DFT results

| Crystal | Symmetry | Functional | Mass density [g/cm^3] | Mean distance to the closest neighbouring atom [Å] | Lattice parameter along the a axis [Å] | Average of the 8 shortest interatomic distances from the Ag site [Å] |
|---|---|---|---|---|---|---|
| SnAgGe | F-43m | DFT (r2SCAN) | 7.247 | 2.813 | 6.497 | 2.813 |